Calculated properties

Within r²SCAN, La6AgSi2 (Immm) is found to have a magnetisation of 0.020 T and a spin polarisation at Fermi level of -7 %.
Bi₂MnF₁₂ (P1) was studied in r²SCAN+U, where its magnetisation equals 0.17 T.
Co₅Zn₃ (Cmmm) was studied in r²SCAN, where its magnetisation equals 1.05 T and its spin polarisation at Fermi level equals -39 %.
FeNi₁₅Zn₄ (P4/mmm) was studied in r²SCAN, where its magnetisation equals 0.57 T and its spin polarisation at Fermi level equals -48 %.
FeH₁₀C₈O₁₂ (P-1) was studied in r²SCAN+U+rVV10, where its magnetisation equals 0.17 T.
CeAg₃F₈ (R-3m) was studied in r²SCAN, where its magnetisation equals 0.068 T and its spin polarisation at Fermi level equals -100 %.
Within r²SCAN, Y₈RuCu₂ (C2/m) is found to have a magnetisation of 0.019 T and a spin polarisation at Fermi level of 7 %.
CaInVCl6 (P312) was studied in r²SCAN+U+rVV10, where its magnetisation equals 0.091 T.
Cs₄RbZn₃F₁₂ (Im-3m) was studied in r²SCAN, where its magnetisation equals 0.034 T and its spin polarisation at Fermi level equals -100 %.
GaW₄S₈ (F-43m) was studied in r²SCAN, where its magnetisation equals 0.050 T and its spin polarisation at Fermi level equals -97 %.
Cu2Ti3V(PO4)6 (P1) was studied in r²SCAN+U, where its magnetisation equals 0.026 T and its spin polarisation at Fermi level equals 100 %.
Within r²SCAN+rVV10, Ra2Cu2PuS5 (C2/m) is found to have a magnetisation of 0.20 T.
Ti8S3 (C2/m) was studied in r²SCAN, where its magnetisation equals 0.005 T and its spin polarisation at Fermi level equals 3 %.
Within r²SCAN+U, Cs₃Na₂PuCl₉ (P-3m1) is found to have a magnetisation of 0.097 T.
Mg₂Co₁₂As₇ (P-6) was studied in r²SCAN, where its magnetisation equals 0.34 T and its spin polarisation at Fermi level equals 44 %.
Cs₂CoCrS₄ (Fddd) was studied in r²SCAN+rVV10, where its magnetisation equals 0.052 T.